According to r²SCAN+rVV10, Se1 Sn1 (space group P2_1/m, monoclinic) has a Sn-projected mean phonon frequency of 84 cm-1 and a Se-projected mean phonon frequency of 118 cm-1.